First-principles data

Ca2MgC3N6 (C2/m) by PBEsol -> mean separation ⟨d⟩ between calcium and its 6 closest neighbors 2.431 Å, mean separation ⟨d⟩ between magnesium and its 6 closest neighbors 2.223 Å